Calculated properties

compound; space group; theory; result
AgInGa2; P21/m; r2SCAN meta-GGA; density of states at the Fermi energy 0.35 per eV per atom
Hg2Cd3SeS4; Imm2; HSE06 hybrid DFT; computed energy band gap 1.15 eV
ThB₂C; R3̄m; r2SCAN meta-GGA; density of states at the Fermi energy 0.17 per eV per atom
PuTeO5; Pbcm; r²SCAN+rVV10; average volume per atom 14.9 Å3/atom
BiB₄O₆(OH)₃; P1̄; r²SCAN+rVV10; "elastic stiffness C24 -0.7 GPa; elastic stiffness C25 -15.5 GPa; elastic stiffness C26 -17.5 GPa; elastic stiffness C34 -1.2 GPa; elastic stiffness C35 -24.2 GPa; elastic stiffness C36 -16.0 GPa"
2D heterostructure MgCl₂/GaS; -; r²SCAN+rVV10; "binding energy per unit area 10.4 meV Å⁻²; vdW gap width 3.45 Å; interlayer dipole step -0.0632 eV"
HfMn₄Al₈; I4/mmm; r2SCAN meta-GGA; "R(450 nm) 47 %; R(550 nm) 47 %; R(633 nm) 52 %; R(650 nm) 54 %"
MnPd₁₂Au₅; C2/m; r2SCAN meta-GGA; density of states at the Fermi energy 0.93 per eV per atom